Calculated properties

formula  space group  method  result
Ca₂In₂Y  Pnma, orthorhombic  DFT-r2SCAN  worst-axis ρ_0λ 61.6 ×10⁻¹⁶ Ω m²
B₃Rh₄Zn  Pmmm, orthorhombic  DFT-r2SCAN  worst-axis ρ_0λ 28.7 ×10⁻¹⁶ Ω m²
Ca₄NPt₂  I4/mmm, tetragonal  DFT-r2SCAN  worst-axis ρ_0λ 52.3 ×10⁻¹⁶ Ω m²
As₄Cu₂HfPd₂Zr₂  Pm, monoclinic  DFT-r2SCAN  worst-axis ρ_0λ 37.0 ×10⁻¹⁶ Ω m²
CoSiW  Pnma, orthorhombic  DFT-r2SCAN  worst-axis ρ_0λ 29.1 ×10⁻¹⁶ Ω m²
Ba6IrO2  C2/c  r2SCAN+rVV10  worst-axis ρ_0λ 91.4 ×10⁻¹⁶ Ω m²; spin polarization P of the electric current 8 %
B₂Fe₅  Cmmm, orthorhombic  DFT-r2SCAN  worst-axis ρ_0λ 17.7 ×10⁻¹⁶ Ω m²; spin polarization P of the electric current 67 %
SnTe₃Y₄  I4/mmm, tetragonal  r2SCAN+rVV10  worst-axis ρ_0λ 23.8 ×10⁻¹⁶ Ω m²
Cu₆Ga₅Y₃  Immm, orthorhombic  DFT-r2SCAN  worst-axis ρ_0λ 18.7 ×10⁻¹⁶ Ω m²
Ga₃La₂NiPt₄  P4̄m2, tetragonal  DFT-r2SCAN  worst-axis ρ_0λ 32.6 ×10⁻¹⁶ Ω m²
Ca₂Ge₃Ir  Fmmm, orthorhombic  DFT-r2SCAN  worst-axis ρ_0λ 50.9 ×10⁻¹⁶ Ω m²
Ba2Mg6Al3  P-62m  DFT-r2SCAN  worst-axis ρ_0λ 38.8 ×10⁻¹⁶ Ω m²
Pd2In2Sn  Pmmn  DFT-r2SCAN  worst-axis ρ_0λ 22.3 ×10⁻¹⁶ Ω m²
Sr8AsP5  I-4  r2SCAN+rVV10  worst-axis ρ_0λ 34.5 ×10⁻¹⁶ Ω m²
AsMg₂Ni₃  P6₃/mmc, hexagonal  DFT-r2SCAN  worst-axis ρ_0λ 32.9 ×10⁻¹⁶ Ω m²
GaNiV₄  Cmmm, orthorhombic  DFT-r2SCAN  worst-axis ρ_0λ 22.9 ×10⁻¹⁶ Ω m²
Mg₂RuSc  P4mm, tetragonal  DFT-r2SCAN  worst-axis ρ_0λ 15.9 ×10⁻¹⁶ Ω m²
Zr3Ni  Pnma  DFT-r2SCAN  worst-axis ρ_0λ 54.0 ×10⁻¹⁶ Ω m²
Ag₃GaSc₄  P4/mmm, tetragonal  DFT-r2SCAN  worst-axis ρ_0λ 19.5 ×10⁻¹⁶ Ω m²
FeHf₃N  Cmcm, orthorhombic  DFT-r2SCAN  worst-axis ρ_0λ 50.3 ×10⁻¹⁶ Ω m²
CaPt₈Sc₃  R3m, rhombohedral  DFT-r2SCAN  worst-axis ρ_0λ 18.2 ×10⁻¹⁶ Ω m²